Task: estimate the r2SCAN+DMFT at 600 K with a fixed double counting, paramagnetic, with an assumed rate for phonons result for orthorhombic CoPd2 in Immm, no. 71.
Answer: DMFT resistivity at 600 K 65 μΩ·cm and thermoelectric power calculated within DMFT at 600 K -13 μV K⁻¹